Calculated properties

When monoclinic Bi$_{2}$Sr$_{2}$O$_{2}$Te$_{3}$ (C2/m, monoclinic) is calculated with r2SCAN + spin-orbit coupling (remark: The undoped crystal's own electrons and holes change the coefficient by 10 μV/K or more up to 10¹⁹ per cm³ at 900 K, and the second set's often at heavier doping and lower temperature too. Those values hang on the gap, and on giving electrons and holes the same relaxation time. r2SCAN usually makes a gap too narrow. HSE06 gives these bands a gap of 0.84 eV), the S (undoped, second-best conducting axis, 600 K) is 424 uV/K, the S (undoped, second-best conducting axis, 900 K) is 299 uV/K and the intrinsic S at T = 600 K along the principal axis with the smallest σ is 595 uV/K.

When O-site N in triclinic sodium metaphosphate (P-1, triclinic) (Wyckoff site 2i, x = 0.13, y = 0.91, z = 0.24) is calculated with r2SCAN with HSE06 band edges (remark: further charges may be stable), the transition level ε(1−/0) measured from the VBM is 2.60 eV and the transition level ε(1−/0) measured down from the CBM is 4.60 eV.

We ran r2SCAN+rVV10 on Cs2BaPbCl6 (P21/c) and found that its crystallographic density D$_{x}$ is 3.74 g/cm3 and its cohesive energy per atom is 3.73 eV per atom.

We ran r2SCAN+U on orthorhombic TiLuO$_{3}$ (Pnma, orthorhombic) and found that its absolute difference between majority- and minority-spin VBM energies is 3.08 eV and its width of the fully spin-polarized energy window above the CBM is 0.58 eV.

When MnIr2Al8 (Immm) is calculated with r²SCAN, the manganese electric field gradient (V$_{zz}$) is 2.33 ×10²¹ V/m², the quadrupole asymmetry parameter for manganese is 0.16, the modulus of the manganese nuclear quadrupole coupling e²Qq/h is 18.6 MHz and the highest nuclear quadrupole resonance frequency of manganese is 5.55 MHz.

When Co2CuAl3 (P4/mmm) (+1.5% biaxial strain in the (100) plane, other dimensions held) is calculated with r²SCAN, the DOS within ~0.2 eV of E$_{F}$ is 0.394 states/eV per atom, the strain energy per atom is 6.315 meV per atom and the average in-plane normal stress (+ tensile, − compressive) is 5.456 GPa.

We ran r²SCAN on Pd5Pt4In4 (I4/m) and found that its volume per atom is 16.4 Å^3/atom.

When amorphous Hf38Zr24Ta21Nb17 oxide is calculated with r2SCAN+rVV10 (remark: a learned potential made the glass; this method failed its lab check; its conductivities tend to be low), the κ$_{AF}$ at 600 K is 0.978 W/mK.

When c-BN (110) with a gallium(II) sulfide (0001) overlayer is calculated with r2SCAN+rVV10 with HSE06 band edges, the valence band offset of the film with respect to the substrate is 1.90 eV and the conduction band offset of the film with respect to the substrate is -1.61 eV.

When the (210) FeB-type hafnium monosilicide surface is calculated with r²SCAN, the adsorption energy E$_{ads}$ of O at the r2SCAN level is -1.66 eV.

When Mg2HgCdSe4 (I-42m) is calculated with r2SCAN+rVV10 and r2SCAN, the wavenumber of the most intense Raman band is 164 cm⁻¹, the area % of the strongest Raman peak is 36, the absolute Raman scattering efficiency of the strongest line is 190 ×10⁻⁹ per cm per sr, the total Raman scattering efficiency is 540 ×10⁻⁹ per cm per sr and the average electronic permittivity ε$_{el}$ is 5.85.

We ran r2SCAN+U shifted to the HSE06 gap on triclinic NiMn$_{2}$Fe$_{3}$P$_{6}$O$_{24}$ (P1, triclinic) and found that its calculated absorption onset energy minus bandgap is 0.06 eV, its threshold energy for direct absorption of 10 per micrometer is 1.46 eV, its direct absorption coefficient at 589 nm is 13 per μm and its limiting efficiency of a 0.5-micrometre-thick solar cell based on the direct absorption spectrum is 31.2 %.

When orthorhombic Cd$_{3}$AsCl$_{3}$ (Pnma, orthorhombic) is calculated with HSE06, the calculated energy gap is 2.46 eV.

We ran PBE0 on O-site N next to Ge-site Si in rutile germania and found that its transition level ε(1−/0) measured from the VBM is 2.82 eV.

We ran r2SCAN+rVV10 on triclinic C$_{18}$H$_{18}$Cl$_{2}$F$_{4}$N$_{2}$Pd (P-1, triclinic) and found that its electron density-of-states effective mass is 11 m0, its CB effective density of states at 300 K is 8.9e+20 per cm³, its energy offset of the second conduction band from the first is 0.56 eV, its hole effective mass m$_{p}$* is 47 m0, its density of states effective mass of holes is 21 m0 and its 300 K effective density of valence-band states N$_{V}$ is 2.4e+21 per cm³.

When P63/mmc AuSn(10-10) on P-4m2 InGaAs2(112) [zincblende (110)] is calculated with r2SCAN+rVV10, the minimum distance across the interface d$_{min}$ is 2.55 Å and the interface dipole barrier is -0.23 eV.

We ran r2SCAN+rVV10 and r2SCAN on hexagonal SnNaP (P6$_{3}$mc, hexagonal) and found that its wavenumber of the most intense Raman band is 313 cm⁻¹, its area % of the strongest Raman peak is 52, its absolute Raman scattering efficiency of the strongest line is 1300 ×10⁻⁹ per cm per sr, its total Raman scattering efficiency is 2500 ×10⁻⁹ per cm per sr and its average electronic permittivity ε$_{el}$ is 9.00.

We ran r²SCAN on tetragonal Zn$_{4}$Pd$_{5}$Fe (P4/mmm, tetragonal) and found that its unscreened Drude plasma energy is 6.01 eV, its smallest eigenvalue of the unscreened plasma frequency tensor is 5.49 eV, its plasmonic quality factor −ε$_{1}$/ε$_{2}$ at 633 nm is 0.63, its solar absorptance α$_{s}$ (opaque) is 34 %, its visible light transmittance of a 10 nm film is 33 % and its width of the energy range where the principal components of Re ε differ in sign is 0.00 eV.

When trigonal Zn$_{2}$HgMg$_{3}$Te$_{6}$ (P3m1, trigonal) is calculated with DD-r2SCANH, the calculated min. direct gap is 1.894 eV.

We ran r²SCAN on rhombohedral ZrAg$_{2}$TeO$_{6}$ (R-3, rhombohedral) and found that its one-dimensional rms displacement of Ag atoms at 0 K is 0.043 Å, its one-dimensional rms displacement of Zr atoms at 0 K is 0.033 Å, its one-dimensional rms displacement of Te atoms at 0 K is 0.027 Å and its one-dimensional rms displacement of O atoms at 0 K is 0.059 Å.

When cubic cesium hexachlorotitanate (Fm-3m, cubic) is calculated with r2SCAN+rVV10, the single-crystal elastic constant C11 is 23.8 GPa, the single-crystal elastic constant C12 is 12.1 GPa and the single-crystal elastic constant C44 is 10.6 GPa.

When Nb2H3 (Fdd2) (spin-orbit: if heavy) is calculated with isotropic Eliashberg theory in r2SCAN, the isotropic Eliashberg T$_{c}$ is 13.3 K.

When rhombohedral NiRu$_{5}$ (R32, rhombohedral) is calculated with PET-OMat-S (machine-learned potential), the lowest zone-centre optic mode frequency (negative when imaginary) is 144.6 cm⁻¹.

We ran HSE06 on N-site C in monoclinic Ga$_{7}$ScN$_{8}$ (Cm, monoclinic) (position 2a, x/a = 0.69, y/b = 0, z/c = 0.0) (remark: further charges may be stable) and found that its transition level ε(0/3+) measured from the VBM is 0.50 eV, its transition level ε(0/3+) measured down from the CBM is 2.88 eV, its transition level ε(1−/0) measured from the VBM is 1.00 eV and its transition level ε(1−/0) measured down from the CBM is 2.38 eV.